Calculated properties

CsYSn4S10 in P-1, scheme: MBD-FI, parts: layers | HSE06 without dispersion (on r2SCAN+rVV10's structures) | exfoliation energy per unit area from dispersion-uncorrected HSE06 -2.3 meV/Å²